Crystal; Symmetry; System; Functional; Result
Ni2SnSb; P-6m2; -; PBEsol; "lowest optical-branch frequency at the BZ center (negative for an imaginary mode) 139.5 cm^-1; ρ_ab (phonon-limited, 300 K) 6.152 uOhm cm; phonon resistivity ρ_ph parallel to c at T = 300 K 14.36 uOhm cm; λ_ep 0.252; electronic mean free path at T = 300 K 13.55 nm"
Zn3Pt2Ir; Cmmm, orthorhombic; -; r²SCAN; "number of 5d electrons per iridium atom in filled states 8.5; band center ε_5d − E_F of occupied Ir states -2.50 eV; number of 5d electrons per platinum atom in filled states 9.3; band center ε_5d − E_F of occupied Pt states -3.49 eV; number of 3d electrons per zinc atom in filled states 10; band center ε_3d − E_F of occupied Zn states -7.29 eV"
Cr2Zn2O7; Cm, monoclinic; -; HSE06; size of the largest magnetic moment inside any chromium atomic sphere 1.57 μB
Ba2SiSe4; P21/m; Br on Se's site, site 2e at 0.64 0.25 0.95, in the growth that favours it most; r²SCAN+rVV10 with HSE06 band edges; formation energy with the Fermi level at midgap 1.25 eV